{"compound": "BO₄₇Si₂₃Tc", "space_group": "P1, No. 1", "method": "HSE06", "theoretical band gap [eV]": 2.92}